C12H12Cl4Cu2N6 in C2/c, no. 15 | HSE | calculated energy band gap: 2.87 eV